At the r²SCAN level, IrNi3Zr4 (space group Pmm2, #25) shows an energy above hull of 9 meV/atom, a cohesive energy of 6.06 eV/atom, a states at Fermi level of 0.67 per eV per atom, an unenhanced Sommerfeld coefficient of 12.64 mJ/(mol K²), a density of 8.90 g/cm³ and a formation energy with spin-orbit coupling of -0.583 eV/atom.
At the PBEsol+DMFT level, PdFeSb4 (space group P2_1/c, #14) shows an electronic heat capacity coefficient γ of 10.590 mJ/(mol K²).
At the r²SCAN level, Mo11Nb4B20 (space group Immm, #71) shows an energy above hull of 22 meV/atom, a cohesive energy of 6.62 eV/atom, a states at Fermi level of 0.37 per eV per atom, an unenhanced Sommerfeld coefficient of 30.1 mJ/(mol K²) and a density of 7.97 g/cm³.
At the r²SCAN level, Rh3Hf2Sc (space group P4/mmm, #123) shows an energy above hull of 36 meV/atom, a cohesive energy of 6.46 eV/atom, a states at Fermi level of 0.80 per eV per atom, an unenhanced Sommerfeld coefficient of 11.34 mJ/(mol K²), a density of 11.52 g/cm³ and a formation energy with spin-orbit coupling of -0.956 eV/atom.
According to r2SCAN+rVV10, Bi3Sr5Ba2P2 (space group I4/mmm, #139) has an energy above hull of 102 meV/atom, a cohesive energy of 3.53 eV/atom, a states at Fermi level of 0.36 per eV per atom, an unenhanced Sommerfeld coefficient of 10.2 mJ/(mol K²), a density of 4.90 g/cm³ and a formation energy with spin-orbit coupling of -1.120 eV/atom.
According to PBEsol+DMFT, RhCo (space group P-3m1, #164) has an electronic heat capacity coefficient γ of 28.38 mJ/(mol K²).
According to PBEsol+DMFT, Cu4Ag2Ni (space group R3m, #160) (at a pressure of 5 GPa) has an electronic heat capacity coefficient γ of 10.647 mJ/(mol K²).
At the r²SCAN level, Ca2MnPt4Ga3 (space group P-4m2) shows an energy above hull of 9 meV/atom, a cohesive energy of 4.78 eV/atom, a states at Fermi level of 0.34 per eV per atom, an unenhanced Sommerfeld coefficient of 8.0 mJ/(mol K²), a density of 10.03 g/cm³ and a formation energy with spin-orbit coupling of -0.894 eV/atom.
At the r2SCAN+rVV10 level, K2TlNpTe4 (space group P2/m) shows a cohesive energy of 3.37 eV/atom, a states at Fermi level of 0.19 per eV per atom, an unenhanced Sommerfeld coefficient of 3.68 mJ/(mol K²), a density of 5.89 g/cm³ and a formation energy with spin-orbit coupling of -0.950 eV/atom.
At the r2SCAN+rVV10 level, Th2Se3 (space group Pnma, #62) shows an energy above hull of 0.0 meV/atom, a cohesive energy of 6.14 eV/atom, a states at Fermi level of 0.46 per eV per atom, an unenhanced Sommerfeld coefficient of 5.45 mJ/(mol K²), a density of 8.91 g/cm³ and a formation energy with spin-orbit coupling of -1.969 eV/atom. As measured, it has a formation enthalpy of -936 kJ/mol (298 K, static bomb calorimetry).
According to PBEsol+DMFT, Ni5Co (space group P2/m, #10) has an electronic heat capacity coefficient γ of 150.66 mJ/(mol K²).
At the r²SCAN level, Zn3Rh4Mn (space group Pmmm, #47) shows an energy above hull of 7 meV/atom, a cohesive energy of 4.12 eV/atom, a states at Fermi level of 0.55 per eV per atom, an unenhanced Sommerfeld coefficient of 10.32 mJ/(mol K²) and a density of 10.27 g/cm³.
According to r²SCAN, Y3Ba2Si2O8F5 (space group Pba2, #32) has an isochoric heat capacity (50 K) of 74 J/(mol K), an isochoric heat capacity (100 K) of 186 J/(mol K), an isochoric heat capacity (200 K) of 320 J/(mol K), an isochoric heat capacity (298 K) of 386 J/(mol K), an isochoric heat capacity (600 K) of 460 J/(mol K) and an isochoric heat capacity (1000 K) of 484 J/(mol K).
According to PBEsol, ScTe (space group P-6m2, #187) has a lowest optical phonon at the zone centre (negative if imaginary) of 206.4 cm⁻¹, a mean linear thermal expansion coefficient at 300 K of 12.38 10⁻⁶/K, a thermal expansion coefficient across the c axis at 300 K of 13.43 10⁻⁶/K, a thermal expansion coefficient along the c axis at 300 K of 10.30 10⁻⁶/K, a mean Grüneisen parameter at 300 K of 1.536 and a heat capacity at constant pressure at 300 K of 50.08 J/(mol K).
At the PBEsol level, GaInSc2N4 (space group P2/m, #10) shows a lowest optical phonon at the zone centre (negative if imaginary) of 90.83 cm⁻¹, a mean linear thermal expansion coefficient at 300 K of 10.96 10⁻⁶/K, a mean Grüneisen parameter at 300 K of 2.270, a heat capacity at constant pressure at 300 K of 162.80 J/(mol K) and an entropy at 298.15 K of 159.12 J/(mol K).
According to PBEsol+DMFT, CoOsZr2 (space group R-3m, #166) (+3% equibiaxial strain in (110)) (remark: not the ground state) has an electronic heat capacity coefficient γ of 19.052 mJ/(mol K²).